Calculated properties

AgInGa11 (C2/m) / r2SCAN / convex hull distance ΔE_hull: 162 meV/atom / cohesive energy: 2.65 eV atom⁻¹ / density of states at the Fermi level: 0.37 per eV per atom / unrenormalized Sommerfeld coefficient γ_0: 11.4 mJ/(mol K²) / crystallographic density D_x: 6.49 g/cm³
Cr2IrC (R3m) / r2SCAN / convex hull distance ΔE_hull: 57 meV/atom / cohesive energy: 5.50 eV atom⁻¹ / density of states at the Fermi level: 0.69 per eV per atom / unrenormalized Sommerfeld coefficient γ_0: 6.52 mJ/(mol K²) / crystallographic density D_x: 11.79 g/cm³ / formation energy with SOC: -0.072 eV atom⁻¹
Sc3Ir2In3 (P-62m) / r2SCAN / convex hull distance ΔE_hull: 12 meV/atom / cohesive energy: 4.95 eV atom⁻¹ / density of states at the Fermi level: 0.59 per eV per atom / unrenormalized Sommerfeld coefficient γ_0: 11.20 mJ/(mol K²) / crystallographic density D_x: 9.09 g/cm³ / formation energy with SOC: -0.749 eV atom⁻¹
LaY2Ag2Al7 (R-3m) / r2SCAN / convex hull distance ΔE_hull: 0.0 meV/atom / cohesive energy: 4.11 eV atom⁻¹ / density of states at the Fermi level: 0.39 per eV per atom / unrenormalized Sommerfeld coefficient γ_0: 10.9 mJ/(mol K²) / crystallographic density D_x: 5.01 g/cm³
Ca2PtGe3 (Fmmm) / r2SCAN / convex hull distance ΔE_hull: 11 meV/atom / cohesive energy: 4.39 eV atom⁻¹ / density of states at the Fermi level: 0.34 per eV per atom / unrenormalized Sommerfeld coefficient γ_0: 4.74 mJ/(mol K²) / crystallographic density D_x: 6.19 g/cm³ / formation energy with SOC: -0.796 eV atom⁻¹
Sc3Ir6Si5 (Pmmn) / r2SCAN / convex hull distance ΔE_hull: 35 meV/atom / cohesive energy: 6.64 eV atom⁻¹ / density of states at the Fermi level: 0.36 per eV per atom / unrenormalized Sommerfeld coefficient γ_0: 12.0 mJ/(mol K²) / crystallographic density D_x: 11.23 g/cm³ / formation energy with SOC: -1.040 eV atom⁻¹
Cu2GaS3 (Imm2) / r2SCAN / convex hull distance ΔE_hull: 0.0 meV/atom / cohesive energy: 3.83 eV atom⁻¹ / density of states at the Fermi level: 0.51 per eV per atom / unrenormalized Sommerfeld coefficient γ_0: 7.20 mJ/(mol K²) / crystallographic density D_x: 4.46 g/cm³
Sc3Te2 (Pnma) / r2SCAN / convex hull distance ΔE_hull: 2 meV/atom / cohesive energy: 4.41 eV atom⁻¹ / density of states at the Fermi level: 0.42 per eV per atom / unrenormalized Sommerfeld coefficient γ_0: 5.00 mJ/(mol K²) / crystallographic density D_x: 5.43 g/cm³ / formation energy with SOC: -1.080 eV atom⁻¹
La6Zn2Al (Immm) / r2SCAN / convex hull distance ΔE_hull: 67 meV/atom / cohesive energy: 3.55 eV atom⁻¹ / density of states at the Fermi level: 1.29 per eV per atom / unrenormalized Sommerfeld coefficient γ_0: 27.27 mJ/(mol K²) / crystallographic density D_x: 5.91 g/cm³
LiCePu2S4 (P2/m) / r2SCAN / convex hull distance ΔE_hull: 42 meV/atom / cohesive energy: 5.08 eV atom⁻¹ / density of states at the Fermi level: 0.47 per eV per atom / unrenormalized Sommerfeld coefficient γ_0: 8.88 mJ/(mol K²) / crystallographic density D_x: 6.98 g/cm³ / formation energy with SOC: -2.066 eV atom⁻¹
LaYMg2Ag4 (R-3m) / r2SCAN / convex hull distance ΔE_hull: 16 meV/atom / cohesive energy: 3.14 eV atom⁻¹ / density of states at the Fermi level: 0.75 per eV per atom / unrenormalized Sommerfeld coefficient γ_0: 14.24 mJ/(mol K²) / crystallographic density D_x: 6.51 g/cm³
Hf4ZrZn5 (P4/mmm) / r2SCAN / convex hull distance ΔE_hull: 18 meV/atom / cohesive energy: 4.10 eV atom⁻¹ / density of states at the Fermi level: 0.21 per eV per atom / unrenormalized Sommerfeld coefficient γ_0: 4.9 mJ/(mol K²) / crystallographic density D_x: 10.58 g/cm³ / formation energy with SOC: -0.255 eV atom⁻¹